Compound, Symmetry, Functional, Result
ScZrNiZn, F-43m, r2SCAN, "ħω_p (intraband, unscreened) 3.43 eV; lowest plasmon excitation energy 14.05 eV; opaque-surface solar absorptance α_sol 47 %; T_vis of a 10 nm film 32 %; average imaginary part of the interband relative permittivity (800–2500 nm) 32"
TaAlGe, Fdd2, r2SCAN, "ħω_p (intraband, unscreened) 4.37 eV; smallest eigenvalue of the unscreened plasma frequency tensor 4.32 eV; lowest plasmon excitation energy 19.10 eV; opaque-surface solar absorptance α_sol 51 %; T_vis of a 10 nm film 25 %; width of the hyperbolic region 0.00 eV"